Calculated properties

| compound | symmetry | functional | remark | net magnetic moment [μB per atom] |
|---|---|---|---|---|
| SrSn2Sb2As4 | P-3m1 | PBEsol | - | 0.00 |
| LaPd5Sb | P4/mmm | r2SCAN+rVV10 | - | 0.00 |
| IrBe$_{2}$Al | Fm-3m, cubic | PBEsol | - | 0.00 |
| Cu(HSO4)2 | P21/c | r2SCAN+U+rVV10 | the magnetic order is undecided | 0.08 |
| CeNbO4 | I41/a | r2SCAN+U | - | 0.17 |
| MnSnSbO$_{6}$ | C2/c, monoclinic | r2SCAN+U | - | 0.44 |
| Bi$_{25}$MnO$_{40}$ | C2, monoclinic | r2SCAN+U | - | 0.03 |
| KEuMo$_{2}$O$_{8}$ | P-1, triclinic | r²SCAN | - | 0.50 |